DFT results

Formula & Symmetry & Case & measured & Method & Remark & Result \\
\hline
monoclinic ZnZr$_{6}$N$_{3}$ & No. 11 & - & - & DFT (r2SCAN) & - & hull distance 75 meV/atom; cohesion energy 6.23 eV per atom; N(E$_{F}$) 0.44 per eV per atom; bare electronic specific heat coefficient γ 10.5 mJ/(mol K²); density 6.80 g/cm^3 \\
KCuZrS3 & Cmcm & - & - & DFT (r2SCAN) & - & constant-volume heat capacity (Cv, 50 K) 40.2 J/(mol K); constant-volume heat capacity (Cv, 100 K) 86.4 J/(mol K); constant-volume heat capacity (Cv, 200 K) 126.0 J/(mol K); constant-volume heat capacity (Cv, 298 K) 138.0 J/(mol K); constant-volume heat capacity (Cv, 600 K) 146.4 J/(mol K); constant-volume heat capacity (Cv, 1000 K) 148.8 J/(mol K) \\
rhombohedral TlSmS$_{2}$ & No. 166 & - & - & r2SCAN+rVV10 & - & vibrational entropy S$_{vib}$ at T = 50 K 32.0 J/(mol K); vibrational entropy S$_{vib}$ at T = 100 K 70.0 J/(mol K); vibrational entropy S$_{vib}$ at T = 200 K 125.6 J/(mol K); vibrational entropy S$_{vib}$ at T = 298 K 162.8 J/(mol K); vibrational entropy S$_{vib}$ at T = 600 K 230.4 J/(mol K); vibrational entropy S$_{vib}$ at T = 1000 K 281.2 J/(mol K) \\
cubic MgPtIn & No. 216 & - & - & PET-OMAD-S (machine-learned potential) & - & lowest zone-center optical phonon frequency (negative if imaginary) 137.8 cm-1; average linear CTE at 300 K 11.05 10⁻⁶/K; Grüneisen constant γ at 300 K 1.521; C$_{P}$(T = 300 K) 72.54 J/(mol K); S_298.15 115.65 J/(mol K) \\
monoclinic BeCuGaSe$_{3}$ & No. 8 & - & - & PET-OMAD-S (machine-learned potential) & - & lowest zone-center optical phonon frequency (negative if imaginary) 66.88 cm-1; average linear CTE at 300 K 7.842 10⁻⁶/K; Grüneisen constant γ at 300 K 0.868; C$_{P}$(T = 300 K) 135.60 J/(mol K); S_298.15 191.28 J/(mol K) \\
cubic NbTiMn$_{4}$ & No. 216 & lattice fixed to that of HfTiMn$_{4}$ & - & PBEsol+DMFT & - & electronic heat capacity coefficient 46.302 mJ/(mol K²) \\
tetragonal Ca$_{4}$SiTe$_{2}$ & No. 122 & - & - & r2SCAN, harmonic, at constant volume & - & harmonic heat capacity C$_{V}$ at 298 K (r2SCAN) 166.6 J/(mol K) \\
Sc6TeO12 & R-3 & - & - & DFT (r2SCAN) & - & constant-volume heat capacity (Cv, 50 K) 28 J/(mol K); constant-volume heat capacity (Cv, 100 K) 114 J/(mol K); constant-volume heat capacity (Cv, 200 K) 268 J/(mol K); constant-volume heat capacity (Cv, 298 K) 352 J/(mol K); constant-volume heat capacity (Cv, 600 K) 437 J/(mol K); constant-volume heat capacity (Cv, 1000 K) 460 J/(mol K) \\
rhombohedral CaThGe$_{3}$O$_{9}$ & No. 148 & - & - & r2SCAN, harmonic, at constant volume & - & harmonic heat capacity C$_{V}$ at 298 K (r2SCAN) 258 J/(mol K) \\
tetragonal Ti$_{2}$Fe$_{2}$RhPtAl$_{2}$ & No. 115 & - & - & DFT (r2SCAN) & - & hull distance 16 meV/atom; cohesion energy 5.36 eV per atom; N(E$_{F}$) 0.34 per eV per atom; bare electronic specific heat coefficient γ 6.40 mJ/(mol K²); density 8.61 g/cm^3; energy of formation including the spin-orbit interaction -0.728 eV per atom \\
YAgSe2 & P-421m & - & - & DFT (r2SCAN) & - & constant-volume heat capacity (Cv, 50 K) 44.8 J/(mol K); constant-volume heat capacity (Cv, 100 K) 76.8 J/(mol K); constant-volume heat capacity (Cv, 200 K) 92.8 J/(mol K); constant-volume heat capacity (Cv, 298 K) 96.4 J/(mol K); constant-volume heat capacity (Cv, 600 K) 98.8 J/(mol K); constant-volume heat capacity (Cv, 1000 K) 99.6 J/(mol K) \\
rhombohedral Tl$_{3}$Bi$_{3}$VS$_{8}$ & No. 166 & - & - & r2SCAN+rVV10 & - & hull distance 58 meV/atom; cohesion energy 3.51 eV per atom; N(E$_{F}$) 0.20 per eV per atom; bare electronic specific heat coefficient γ 7.0 mJ/(mol K²); density 6.46 g/cm^3; energy of formation including the spin-orbit interaction -0.462 eV per atom \\
cubic LaCoZn$_{3}$ & No. 221 & at 5 GPa & - & PBEsol+DMFT & - & electronic heat capacity coefficient 15.075 mJ/(mol K²) \\
orthorhombic SrCa$_{3}$Pd & No. 31 & - & - & r2SCAN+rVV10 & - & hull distance 44 meV/atom; cohesion energy 2.88 eV per atom; N(E$_{F}$) 0.64 per eV per atom; bare electronic specific heat coefficient γ 7.55 mJ/(mol K²); density 2.72 g/cm^3 \\
monoclinic Sc$_{3}$Ga$_{2}$Al$_{4}$ & No. 12 & - & - & DFT (r2SCAN) & - & hull distance 33 meV/atom; cohesion energy 4.12 eV per atom; N(E$_{F}$) 0.38 per eV per atom; bare electronic specific heat coefficient γ 7.92 mJ/(mol K²); density 3.94 g/cm^3 \\
orthorhombic Ti$_{4}$N$_{3}$O & No. 65 & - & - & PBEsol+DMFT & - & electronic heat capacity coefficient 9.104 mJ/(mol K²) \\
monoclinic Ni$_{5}$Cu$_{2}$Ga$_{2}$ & No. 12 & - & - & DFT (r2SCAN) & - & hull distance 81 meV/atom; cohesion energy 4.24 eV per atom; N(E$_{F}$) 0.64 per eV per atom; bare electronic specific heat coefficient γ 13.59 mJ/(mol K²); density 9.12 g/cm^3 \\
tetragonal LaPt$_{2}$Al$_{9}$ & No. 141 & - & - & DFT (r2SCAN) & - & hull distance 75 meV/atom; cohesion energy 4.59 eV per atom; N(E$_{F}$) 0.27 per eV per atom; bare electronic specific heat coefficient γ 7.8 mJ/(mol K²); density 6.26 g/cm^3; energy of formation including the spin-orbit interaction -0.612 eV per atom \\
Hf4PtZn3 & Pmm2 & - & - & DFT (r2SCAN) & - & hull distance 47 meV/atom; cohesion energy 4.89 eV per atom; N(E$_{F}$) 0.68 per eV per atom; bare electronic specific heat coefficient γ 12.80 mJ/(mol K²); density 12.57 g/cm^3; energy of formation including the spin-orbit interaction -0.446 eV per atom \\
hexagonal Zr$_{4}$C$_{2}$BiS & No. 187 & - & - & DFT (r2SCAN) & - & hull distance 3 meV/atom; cohesion energy 6.56 eV per atom; N(E$_{F}$) 0.31 per eV per atom; bare electronic specific heat coefficient γ 5.76 mJ/(mol K²); density 7.64 g/cm^3; energy of formation including the spin-orbit interaction -1.145 eV per atom \\
orthorhombic Ca$_{2}$Al$_{3}$ & No. 43 & - & - & DFT (r2SCAN) & - & hull distance 55 meV/atom; cohesion energy 3.27 eV per atom; N(E$_{F}$) 0.46 per eV per atom; bare electronic specific heat coefficient γ 5.45 mJ/(mol K²); density 2.19 g/cm^3 \\
orthorhombic Ti$_{3}$Zn$_{2}$Cd & No. 65 & - & - & PBEsol+DMFT & - & electronic heat capacity coefficient 28.302 mJ/(mol K²) \\
orthorhombic CoIr & No. 59 & - & - & DFT (r2SCAN) & - & hull distance 59 meV/atom; cohesion energy 5.87 eV per atom; N(E$_{F}$) 1.07 per eV per atom; bare electronic specific heat coefficient γ 5.04 mJ/(mol K²); density 16.42 g/cm^3; energy of formation including the spin-orbit interaction 0.051 eV per atom \\
orthorhombic V$_{2}$O$_{3}$ & No. 45 & - & V2O3 (R-3c): standard entropy 98.3 J/(mol K) (298 K) & r2SCAN+U & - & vibrational entropy S$_{vib}$ at T = 50 K 2.0 J/(mol K); vibrational entropy S$_{vib}$ at T = 100 K 11.5 J/(mol K); vibrational entropy S$_{vib}$ at T = 200 K 43.0 J/(mol K); vibrational entropy S$_{vib}$ at T = 298 K 75.5 J/(mol K); vibrational entropy S$_{vib}$ at T = 600 K 149.5 J/(mol K); vibrational entropy S$_{vib}$ at T = 1000 K 210.0 J/(mol K) \\
paraelectric SbSI & - & - & - & r2SCAN+rVV10 & - & vibrational entropy S$_{vib}$ at T = 50 K 25.8 J/(mol K); vibrational entropy S$_{vib}$ at T = 100 K 56.4 J/(mol K); vibrational entropy S$_{vib}$ at T = 200 K 99.0 J/(mol K); vibrational entropy S$_{vib}$ at T = 298 K 126.9 J/(mol K); vibrational entropy S$_{vib}$ at T = 600 K 177.9 J/(mol K); vibrational entropy S$_{vib}$ at T = 1000 K 215.7 J/(mol K) \\
amorphous Si69Mg31 oxynitride with 50% N & - & - & - & r2SCAN+rVV10 & a learned potential made the glass & vibrational entropy (300 K) 1.52 k_B per atom; zero-point energy 99.8 meV/atom \\
SrGaGe & P63/mmc & - & - & DFT (r2SCAN) & - & vibrational entropy S$_{vib}$ at T = 50 K 15.6 J/(mol K); vibrational entropy S$_{vib}$ at T = 100 K 45.6 J/(mol K); vibrational entropy S$_{vib}$ at T = 200 K 89.1 J/(mol K); vibrational entropy S$_{vib}$ at T = 298 K 117.3 J/(mol K); vibrational entropy S$_{vib}$ at T = 600 K 168.6 J/(mol K); vibrational entropy S$_{vib}$ at T = 1000 K 206.7 J/(mol K) \\
orthorhombic Nd$_{4}$Zn$_{12}$PbSnGe$_{4}$ & No. 25 & - & - & PBEsol, quasi-harmonic to first order, at constant pressure, with the electrons' part, if any & - & PBEsol specific heat at constant pressure at 300 K 550 J/(mol K) \\
a-Fe$_{81}$Si$_{3.5}$B$_{13.5}$C$_{2}$ (at.%) & - & - & - & DFT (r2SCAN) & a learned potential made the glass & vibrational entropy (300 K) 3.09 k_B per atom; zero-point energy 46.9 meV/atom \\
orthorhombic Pd$_{2}$Co$_{2}$Ni$_{2}$Ge$_{3}$ & No. 38 & - & - & PBEsol+DMFT & - & electronic heat capacity coefficient 29.142 mJ/(mol K²) \\
orthorhombic Ti$_{6}$VSn & No. 38 & - & - & DFT (r2SCAN) & - & hull distance 67 meV/atom; cohesion energy 4.61 eV per atom; N(E$_{F}$) 0.89 per eV per atom; bare electronic specific heat coefficient γ 16.72 mJ/(mol K²); density 5.38 g/cm^3; energy of formation including the spin-orbit interaction -0.108 eV per atom \\
cubic NiGe & No. 198 & - & - & PBEsol+DMFT & - & electronic heat capacity coefficient 1.166 mJ/(mol K²) \\